Computed values

a film of C(100) (Fd-3m) on MoN(10-10) (P63mc) was studied in r2SCAN+rVV10 (remark: this method missed its lab check), where its optical dielectric constant of the film along the surface normal equals 5.81.